Calculated properties

With r2SCAN meta-GGA, we obtain for Tb3Al (space group Pm-3m) a non-4f contribution to the total magnetic moment of 0.72 μB per formula unit, a magnetization excluding 4f moments of 0.078 T and a P(E_F) in % without 4f magnetic moments of 5.